With r2SCAN+rVV10, we obtain for yttrium magnesium selenide (Y4MgSe7) (space group #8) an electron mass parallel to the b-axis of 0.31 mₑ, an electron effective mass at 6° from the a axis of 0.67 mₑ and a m_e* at 6° from the ab-plane normal of 3.0 mₑ.